r2SCAN + SOC predicts that orthorhombic Bi2Ba2O7 (space group #74) (remark: The undoped crystal's own electrons and holes change the coefficient by 10 μV/K or more up to 10¹⁸ per cm³ at 600 K and up to 10²⁰ at 900 K, and the second set's often at heavier doping and lower temperature too. Those values, of which some even have their sign reversed, hang on the gap, and on giving electrons and holes the same relaxation time. r2SCAN usually makes a gap too narrow. HSE06 gives these bands a gap of 1.47 eV) has a 600 K conductivity-to-relaxation-time ratio (undoped) of 0.020 ×10¹⁸ per Ω m s and a 900 K conductivity-to-relaxation-time ratio (undoped) of 0.26 ×10¹⁸ per Ω m s.
r2SCAN+rVV10 shifted to the HSE06 gap gives SrYAuTeSe2 (space group Cmcm) a calculated onset–gap separation (E_onset − E_gap) of 0.25 eV, a photon energy at which the direct absorption coefficient reaches 10 μm⁻¹ of 2.88 eV, a direct absorption coefficient at 589 nm of 2.4 per μm and an ideal solar conversion efficiency of a 0.5 micron thick PV cell without phonon-assisted absorption of 23.2 %.
DFT (r2SCAN) predicts that orthorhombic TaCrAgS4 (space group #74) has a ρλ along the worst axis of 46.5 ×10⁻¹⁶ Ω m² and a transport spin polarisation of 21 %.
r2SCAN+rVV10 predicts that Fd-3m ScNi2(100) on R-3m KLaO2(10-14) has a shortest nearest-neighbour distance across the interface of 2.02 Å and an interface dipole Δ of 2.50 eV.
r2SCAN with HSE06 band edges predicts that a vanadium atom occupying a Pd lattice site in orthorhombic PdCa2O4 (space group #55) (remark: further charges may be stable) has a number of unpaired electrons in the +1 charge state of 0.00 and a number of unpaired electrons in the 0 charge state of 1.
r2SCAN+rVV10 and r2SCAN predicts that Rb2P2S6 (space group Immm) has an effective LO phonon energy ħω_LO of 23 meV.
DFT (r2SCAN) gives CaHf5N6 (space group C2/m) a R(450 nm) of 50 %, a R(550 nm) of 85 %, a R(633 nm) of 89 % and a R(650 nm) of 90 %.
DFT (r2SCAN) gives tetragonal Cu8Mn (space group #139) an avg. Bader vol. (Mn) of 11.0 Å^3 and an avg. Bader vol. (Cu) of 11.9 Å^3.